Calculated properties

| formula | space group | functional | result |
|---|---|---|---|
| Rb2Ta2WTeO12 | C2/m | r2SCAN | volume of the conventional unit cell (Z = 2) 549.7 Å³; volume per atom 15.27 Å³ |
| Ti2RhCu3Al2 | P3m1 | PBEsol | volume of the conventional unit cell 112.6 Å³; number of formula units Z 1; volume per atom 14.08 Å³ |
| ZnCdS2 | P-4m2 | PBEsol | volume of the conventional unit cell 87.24 Å³; number of formula units Z 1; volume per atom 21.81 Å³ |
| calcite-type iron borate | R-3c | PBE | volume of the conventional unit cell (hexagonal axes) 275.0 Å³; number of atoms in the cell 30 |
| AlCu | P-6m2 | LDA | volume of the conventional unit cell 25.76 Å³; number of atoms in the cell 2 |
| HfZr₂S₄Se₂ | Cm | LDA | volume of the conventional unit cell (18 atoms) 391.4 Å³; volume per atom 21.75 Å³ |
| NiPd₃InBi | P3m1 | r2SCAN | volume of the conventional unit cell 101.9 Å³; number of atoms in the cell 6 |
| Ti2Nb3CN4 | P-6m2 | PBEsol | volume of the conventional unit cell (10 atoms) 104.0 Å³ |